- CsPb₂BiO₆ (C2/m, no. 12): r2SCAN total spin moment 0.00 μB per formula unit
- Eu2Hf7N11 (C2/m): r2SCAN (remark: the magnetic order is undecided) magnetic moment 12.83 μB per formula unit
- MgBe₂Cl₆ (C222, no. 21): r2SCAN net magnetic moment 0.00 μB per formula unit
- InGeSe₃ (P3̄1m, no. 162): vdW-DF3-opt2 magnetic moment 0.00 μB/formula unit
- Mn2Sn (Fm-3m): r²SCAN+rVV10 net moment per formula unit 0.00 μB
- Mg₃MnCo₂ (Fd3̄m, no. 227): r2SCAN M_tot per f.u. 0.00 μ_B
- Sr2HgOsO6 (Fm-3m): AM05 (remark: another spin order may be lower) net magnetic moment 2.0 μB per formula unit
- AgInP2Se6 (R3): vdW-DF-cx total spin moment 0.00 μB/formula unit
- Ti₅TaCo₆ (Cmmm, no. 65): BEEF-vdW M_tot per f.u. 6.24 μ_B
- Co₂Pd₂SiGe (P6̄m2, no. 187): LDA (remark: not the ground state) total spin moment 0.49 μB/formula unit
- Sc₃Zr₂Ni₂ (C2/m, no. 12): r2SCAN net magnetic moment 0.00 μB per formula unit
- Tl₄Ge₃Te₅ (P1, no. 1): r²SCAN+rVV10 total magnetic moment 0.00 μB per formula unit
- Na₂NiCl₅ (I4mm, no. 107): PBEsol (remark: doubtful: it relaxed to a cell whose proportions differ from the given one's by over 8%; another spin order may be lower) magnetic moment 1.00 μB per formula unit
- LaInO (Cmcm, no. 63): HSE06 net moment per formula unit 0.00 μB
- ThRh3 (Pm-3m): r²SCANh total magnetic moment 0.00 μB/formula unit
- Li₆PCl₃ (P3m1, no. 156): r2SCAN total spin moment per formula unit 0.00 μB
- Li₃Ba₃Lu₂ScO₉ (C222₁, no. 20): r²SCAN+rVV10 total spin moment 0.00 μB per formula unit
- Mn₂CoS₂O₄ (Cm, no. 8): LDA (remark: another spin order may be lower) magnetic moment per formula unit 5.17 μB
- tetrarooseveltite (bismuth(III) arsenate): r²SCAN+rVV10 magnetic moment per formula unit 0.00 μB
- CdI2-type ferrous bromide: r2SCAN total magnetic moment 0.00 μB per formula unit
- sodium lutetium fluoride (NaLuF₄) (P3, no. 143): r2SCAN magnetic moment 0.00 μB per formula unit
- Ni₆Ag₃Zn₂In₁₃ (P3m1, no. 156): r2SCAN total spin moment 0.00 μB per formula unit
- Na₂LiGa₃I₁₂ (I4̄, no. 82): r²SCAN+rVV10 total magnetic moment 0.00 μB per formula unit
- Cs₂Nb₃Se₆ (P6₃/mcm, no. 193): r2SCAN magnetic moment per formula unit 0.00 μB
- Rb₂AgInCl₆ double perovskite (Fm3̄m, no. 225): r²SCAN+rVV10 total spin moment 0.00 μB/formula unit
- Li3FePdO5 (C2/m): r²SCAN+U net moment 0.00 μB/formula unit
- NaLaRe₂O₆ (Pmc2₁, no. 26): HSE06 magnetic moment 0.00 μB per formula unit
- Bi₂ZnTe₄ (R3m, no. 160): r²SCAN+rVV10 net magnetic moment 0.00 μB per formula unit
- Ni₅Cu (P6̄m2, no. 187): PBEsol (remark: other calculations of this phase find no net moment) total magnetic moment per formula unit 2.89 μB
- TlPbFeBr₅ (C2/c, no. 15): r²SCAN+U+rVV10 M_tot per f.u. 0.00 μ_B
- MnCoCuAl (F4̄3m, no. 216): PBEsol (remark: another spin order may be lower) magnetic moment 3.89 μB per formula unit
- EuCo₄Sb₃ (P4/mmm, no. 123): PBEsol+SOC (remark: another spin order may be lower) magnetic moment per formula unit 7.19 μB